First-principles data

1. bcc tantalum: r²SCAN unit-cell volume 36.02 Å³, number of atoms in the cell 2
2. Ag2BiO4 (P43): r²SCAN unit-cell volume (28 atoms) 373.5 Å³
3. Hg7 Se6 Te1 (R3m): Stillinger-Weber (force field) unit-cell volume (hexagonal axes) 1213 Å³, number of formula units Z 3
4. TiNbPtSi3 (Amm2): r²SCAN unit-cell volume (12 atoms) 188.7 Å³